Calculated properties

According to r2SCAN+rVV10, 1T-chromium diselenide has an average volume per atom of 20.2 Å3/atom. According to r2SCAN+SOC, negative charge carriers (e⁻) in RhAsS$_{4}$ (space group C2/m, no. 12) (remark: The undoped crystal's own electrons and holes change the coefficient by 10 μV/K or more up to 10¹⁹ per cm³ at 900 K, and the second set's often at heavier doping and lower temperature too. Those values hang on the gap, and on giving electrons and holes the same relaxation time. r2SCAN usually makes a gap too narrow. HSE06 gives these bands a gap of 1.41 eV) has a Seebeck coefficient (1e+18 cm⁻³ doping, 900 K) of -173 μV/K, a Seebeck coefficient (1e+19 cm⁻³ doping, 900 K) of -482 μV/K, a Seebeck coefficient (1e+20 cm⁻³ doping, 900 K) of -332 μV/K and a Seebeck coefficient (1e+21 cm⁻³ doping, 900 K) of -176 μV/K. At the r2SCAN+rVV10 with HSE06 band edges level, Ti$_{Al}$ in aluminium selenide (space group Cc, no. 9) (site 4a at 0.03 0.25 0.5) shows a 300 K emission peak width (FWHM) for capture of a CBM electron by the +1 charge state of 0.32 eV. According to r2SCAN+rVV10, SrSnGe2S6 (space group C2/c) has a formation enthalpy of -0.78 eV atom⁻¹. According to r2SCAN with HSE06 band edges, V$_{Zn}$ in SrZn$_{2}$(AsO$_{4}$)$_{2}$ (space group P2$_{1}$/c, no. 14) (site 4e at 0.43 0.07 0.72) (remark: further charges may be stable) has an unpaired electron count at charge +2 of 0.00, an unpaired electron count at charge 0 of 0.00, an unpaired electron count at charge -1 of 1 and an unpaired electron count at charge -2 of 0.00. According to DFT-r2SCAN, CaPdIn$_{4}$ (space group Cmcm, no. 63) has a ħω_ph at 50% of cumulative ρ(77 K) of 8.2 meV. According to DFT-r2SCAN, CuGaGeS4 (space group I-4) has an ε$_{∞}$ of 7.03, an ionic dielectric constant ε$_{ion}$ of 2.52, an index of refraction of 2.65, a Δn of 0.057, a sub-bandgap reflectance of 0.205 and an electronic polarizability volume of 22.5 Å³ per formula unit. At the r2SCAN+rVV10 level, CuNiMnSe$_{3}$ (space group P2$_{1}$/m, no. 11) shows a density of states at the Fermi level of 0.45 per eV per atom.